Task: estimate the derived from HSE06, and from the study of self-trapping (r2SCAN, with the carrier's self-interaction removed), with any spin-orbit correction result for orthorhombic NaCaBiMoO6 [#33].
Answer: computed bandgap with any SOC correction, minus the depth of the electron polaron level 1.64 eV

Task: estimate the derived from HSE06, and from the study of self-trapping (r2SCAN, with the carrier's self-interaction removed), with any spin-orbit correction result for orthorhombic Na3VO4 (trisodium orthovanadate) [#62].
Answer: computed bandgap with any SOC correction, minus the depth of the electron polaron level 3.40 eV